Simulation summary

- In2GeS in I-42d, No. 122: r2SCAN+rVV10 magnetic moment per formula unit 0.00 μB
- Nb3Te2 in I4/mmm, No. 139: LDA magnetic moment 0.00 μB/formula unit
- PtBa3O4 in Pmm2, No. 25: HSEsol total magnetic moment per formula unit 0.00 μB
- Zn3Mn in P4/mmm, No. 123: PBE total spin moment 0.00 μB/formula unit
- MgV3Si2O8 in C2/c: r2SCAN+U net moment per formula unit 0.00 μB
- MgGdPd4In2 in R-3m: PBEsol (remark: another spin order may be lower) magnetic moment per formula unit 7.06 μB
- ThFeAsN in P4/nmm: BEEF-vdW total magnetic moment per formula unit 0.00 μB
- MoLiRb2Cl6 in Fm-3m, No. 225: r2SCAN+U+rVV10 magnetic moment per formula unit 0.00 μB